According to DFT-LDA, TiTaMo3 in Fmm2 has a DOS near EF (about ±0.4 eV) of 0.892 states/eV per atom.

At the hybrid DFT (HSE06) level, CoPd2Ge7Sb in P1 shows a DOS near EF (about ±0.4 eV) of 0.275 states/eV per atom.

According to r²SCAN+D4, a neutral In-on-Yb antisite in YbCu4In in F-43m (24-atom cell) has a DOS near EF (about ±0.4 eV) of 0.391 states/eV per atom.

At the r²SCAN+D3(BJ) level, Nb2Mo3Se10 in Cm (remark: doubtful: the average over energy may be far from the value at the Fermi level itself, and can even change the other way) shows a DOS near EF (about ±0.4 eV) of 0.280 states/eV per atom.

At the vdW-DF level, CaZn7O12 in Im-3 shows a DOS near EF (about ±0.4 eV) of 0.870 states/eV per atom.

At the HSE06+D3(BJ) level, sudovikovite (platinum diselenide) (remark: doubtful: it relaxed to a cell whose proportions differ from the given one's by over 8%) shows a DOS near EF (about ±0.4 eV) of 0.178 states/eV per atom.

At the hybrid DFT (HSE06) level, Zn_Bi⁰ in BiTi6Zn in Pm-3, no. 200 (32-atom cell) shows a DOS near EF (about ±0.4 eV) of 0.966 states/eV per atom.

According to hybrid DFT (HSE06), Os_Ru in In2MgRu in Cmcm, no. 63 (1 in 6) has a DOS near EF (about ±0.4 eV) of 0.259 states/eV per atom.

According to rev-vdW-DF2, Ga_Sn in SnTa2V3 in P63/mmc, no. 194 (16.7% Ga) has a DOS near EF (about ±0.4 eV) of 1.118 states/eV per atom.

At the DFT (PBEsol) level, an isolated sheet of S2Se2SnZr (under -0.5% of biaxial strain in its plane) shows a DOS near EF (about ±0.4 eV) of 0.172 states/eV per atom.

According to r²SCAN+SOC, Ge2NbTi2 in P4/mbm, no. 127 has a DOS near EF (about ±0.4 eV) of 0.505 states/eV per atom.

According to DFT (PBEsol), MgIrGe in P4/nmm has a DOS near EF (about ±0.4 eV) of 0.379 states/eV per atom.